HSEsol predicts that Ga$_8$InBe$_{15}$Cu$_8$Te$_{32}$ (space group P$\bar{4}$) has a cell volume V of 1583 Å³ and a number of atoms in the cell of 64. PET-OMat-S (machine-learned potential) gives Ni$_3$PdSi$_4$ (space group Pm) a unit-cell volume (8 atoms) of 102.9 Å³ and a volume per atom of 12.87 Å³. HSE06 gives silver indium ditelluride (space group Pna2$_1$) a cell volume V of 548.1 Å³ and a number of formula units Z of 4. PBE predicts that InB2Sb3 (space group Imm2) has a unit cell volume (Z = 2) of 278.5 Å³. TM gives LaAu4Pb3 (space group P4/mmm) a cell volume V (Z = 1) of 199.3 Å³ and a volume per atom of 24.92 Å³. r2SCAN gives HgNaPO$_4$ (space group Cmcm) a unit-cell volume of 355.6 Å³ and a number of formula units Z of 4. r2SCAN predicts that ZrThBa$_2$O$_6$ (space group P2$_1$/c) has a conventional cell volume of 330.8 Å³, a number of atoms in the cell of 20 and a volume per atom of 16.54 Å³. SevenNet-l3i5 (machine-learned potential) predicts that CdHgS2 (space group P3m1) has a unit-cell volume of 320.4 Å³ and a number of atoms in the cell of 12. PET-OMat-S (machine-learned potential) predicts that AlCr$_3$Mn$_2$S$_8$ (space group R$\bar{3}$m) has a unit cell volume (hexagonal axes, Z = 3) of 780.6 Å³. WC predicts that ZrInGa2 (space group I-4m2) has a volume of the conventional unit cell of 148.0 Å³ and a number of formula units Z of 2. PBEsol predicts that HgGeS (space group Cmcm) has a volume of the conventional unit cell (12 atoms) of 286.6 Å³. r2SCAN predicts that In$_2$Zn$_2$Sr$_3$Ge$_4$ (space group P$\bar{3}$m1) has a volume of the unit cell (Z = 1) of 279.7 Å³. r2SCAN+D3(BJ) predicts that PtZrSSe$_3$ (space group Pm) has a volume of the unit cell (Z = 1) of 134.6 Å³. rVV10 gives AtCl$_3$ (space group Cmc2$_1$) a unit cell volume of 492.7 Å³, a number of formula units Z of 4 and a volume per atom of 30.79 Å³. r2SCAN+rVV10 predicts that TiPu$_2$Tl$_3$Te$_6$ (space group C2/m) has a volume of the conventional unit cell of 800.2 Å³ and a number of formula units Z of 2. r2SCAN+rVV10 predicts that SnHgCu$_2$TeSe$_3$ (space group Cm) has a volume of the unit cell of 409.6 Å³ and a number of formula units Z of 2.